Simulation summary

BaVN2 [No. 64], at 600 K by DFT (r2SCAN) -> median MFP of heat-carrying phonons 3.3 nm, median group velocity of heat-carrying phonons 2.5 km s⁻¹, median τ of heat-carrying phonons 2.2 ps
FeTeS [No. 31], at 600 K by DFT (r2SCAN) -> median MFP of heat-carrying phonons 29 nm, median group velocity of heat-carrying phonons 3.2 km s⁻¹, median τ of heat-carrying phonons 8.7 ps
Sr2AuP [No. 11], at 300 K by r²SCAN+rVV10 -> median MFP of heat-carrying phonons 33 nm, median group velocity of heat-carrying phonons 1.8 km s⁻¹, median τ of heat-carrying phonons 16 ps
BaBiBO4 [P21/m], at 300 K by DFT (r2SCAN) -> median MFP of heat-carrying phonons 15 nm, median group velocity of heat-carrying phonons 1.9 km s⁻¹, median τ of heat-carrying phonons 8.0 ps